petzite (AuAg₃Te₂) | r2SCAN meta-GGA | m_e*: 0.30 mₑ